Simulation summary

r2SCAN+rVV10 predicts that AuK3O2 (space group Ibam) has a unit cell volume (Z = 4) of 477.1 Å³.

MACE-MPA-0 (machine-learned potential) predicts that orthorhombic NiMo2B2 has a unit cell volume of 103.2 Å³ and a number of formula units Z of 2.

PBEsol gives Fe2WMo5S8 (space group P1) a unit cell volume of 256.0 Å³ and a number of formula units Z of 1.

PBE+D3(BJ) gives YCuF2Cl2 (space group P4mm) a unit cell volume (Z = 1) of 106.2 Å³.